Simulation summary

crystal & symmetry & system & method & result \\
\hline
TaRu2Si & P4/mmm & - & DFT (PBEsol) & bulk modulus 280 GPa \\
Rb2PdH4 & P42/mnm & (201) surface, ending in H over half a plane of Rb, H and Pd, from the bulk band edges & DFT (r2SCAN) & surface electron affinity χ 1.31 eV \\
orthorhombic UPu$_2$N$_4$ & Pbam & - & DFT (r2SCAN) & nearest-neighbour bond length d(U–N) 2.12 Å; nearest-neighbour bond length d(Pu–N) 2.30 Å \\
monoclinic Hg$_3$ZnSe$_3$Te & Pm & - & hybrid DFT (HSE06) & computed bandgap 0.33 eV \\
HfFe4Pd & F-43m & +4.5% shear strain between [110] and [001] & TM & mean density of states in a window of roughly ±0.2 eV centred on E$_F$ 0.847 states/eV per atom; spin polarization ratio near the Fermi energy -31.43 %; maximum local spin moment 2.254 μB \\
Fe3Al2B2 & P2/m & - & DFT (r2SCAN) & product of resistivity and electron mean free path along the least favourable axis 53.4 ×10⁻¹⁶ Ω m² \\
PtCoO2 & R-3m & - & SevenNet-l3i5 (machine-learned potential) & atomic volume 10.6 A^3/atom \\
half-Heusler LiGaSi & - & at 600 K & DFT (r2SCAN) & upper cut-off frequency enclosing 50% of the integrated spectral thermal conductivity κ(ω) 71 1/cm; upper cut-off frequency enclosing 90% of the integrated spectral thermal conductivity κ(ω) 140 1/cm \\